Compound; Symmetry; System; Theory; Theoretical band gap [eV]; measured
NaCaHgSb; F-43m; -; HSE06; 0.67; -
CaFe(SO₄)₂; C2/m; -; HSE06; 4.05; -
Nb₄Mo; I4/m; -; PBEsol; 0.00; -
2-MnP₄; -; geometry optimized with r2SCAN; B3LYP; 1.93; MnP4 (monoclinic 8-layer (8L), C2/c): band gap 0.28 eV (single crystal, thermal gap, twice the resistivity activation energy, resistivity vs temperature)
SnO2; Cc; -; MS-PBEl; 2.42; SnO2 (rutile, P42/mnm): band gap 3.6 eV (direct, low temperature)
ordered BaTe₀.₇₅S₀.₂₅; Pmmm; -; HSE06; 2.27; -
β-HfB₂O₅; -; -; GW (G₀W₀@r²SCAN); 7.19; -
Nb2W2O11; R-3m; sheet, 1 layer; HSE06+D3; 3.83; -